Calculated properties

compound, symmetry, method, remark, result
AlCu, P-6m2, PET-MAD-S 1.6 (machine-learned potential), -, cell volume V 26.62 Å³; number of formula units Z 1; volume per atom 13.31 Å³
Hf₃W₅Se₁₀Cl₆F₆, Amm2, r2SCAN+rVV10, -, cell volume V 1400 Å³; number of atoms in the cell 60; volume per atom 23.33 Å³
PbSnSTe, P2₁/m, vdW-DF-cx, -, cell volume V (Z = 2) 227.7 Å³; volume per atom 28.47 Å³
ordered Sr₀.₂₅Ca₀.₇₅O, C2/m, rigid-ion Morse (force field), -, cell volume V (16 atoms) 230.3 Å³
Al₂PSb, P3m1, DFT (PBEsol), -, cell volume V 98.36 Å³; number of formula units Z 1
RuPb2, I4/mcm, DFT (PBEsol), -, cell volume V 255.5 Å³; number of formula units Z 4
Sc₂NiZn, Fm-3m, PET-OMat-S (machine-learned potential), -, cell volume V 275.7 Å³; number of formula units Z 4; volume per atom 17.23 Å³
CdBeSe2, Pna21, DFT (r2SCAN), -, cell volume V 355.7 Å³; number of atoms in the cell 16; volume per atom 22.23 Å³
Lu₈YAl₇O₂₄, P-1, PBE0, -, cell volume V (40 atoms) 417.2 Å³
MnCoP₂, Pmc2₁, DFT (r2SCAN), -, cell volume V (8 atoms) 93.44 Å³
Pb4SnS2Se3, R3m, DFT (r2SCAN), -, "cell volume V (hexagonal axes, Z = 3) 836.5 Å³"
Zr₂NiSbP, P6₃/mmc, vdW-DF3-opt2, -, cell volume V 182.9 Å³; number of formula units Z 2
CsAg₂VSe₃S, Ama2, DFT (r2SCAN), -, cell volume V 959.0 Å³; number of atoms in the cell 32
InGaO₃, R3c, DFT (r2SCAN), -, cell volume V (hexagonal axes) 329.7 Å³; number of formula units Z 6
LiZrPdAl, F-43m, PET-OMAD-S (machine-learned potential), -, cell volume V 251.8 Å³; number of formula units Z 4; volume per atom 15.74 Å³
SiO₂, P2₁, MS-PBEl, -, cell volume V (12 atoms) 190.4 Å³
IrGe₄, P3₁21, DFT (PBEsol), -, cell volume V 259.4 Å³; number of atoms in the cell 15; volume per atom 17.29 Å³
Nd₃MnGa₁₀, Pmmm, DFT (PBE), -, cell volume V (14 atoms) 286.6 Å³; volume per atom 20.47 Å³
In₃GaS₄, Cmcm, DFT-LDA, doubtful: it relaxed to a cell whose proportions differ from the given one's by over 8%, cell volume V 736.5 Å³; number of formula units Z 4
HgOsO₄, C2/c, r2SCAN+rVV10, -, cell volume V (24 atoms) 444.0 Å³
V₂Au₃P₃, C2/m, r2SCAN+rVV10, -, cell volume V (160 atoms) 2418 Å³
Ti3MoW2Ge2Si, Amm2, r2SCAN-L, -, cell volume V (Z = 2) 279.2 Å³
CoNiSi₂As₂, R3m, PET-OMat-S (machine-learned potential), doubtful: it relaxed to a cell whose proportions differ from the given one's by over 8%, "cell volume V (hexagonal axes, 18 atoms) 267.8 Å³"
LaNi4Zn, Cmmm, DFT (r2SCAN), -, cell volume V (12 atoms) 173.8 Å³; volume per atom 14.48 Å³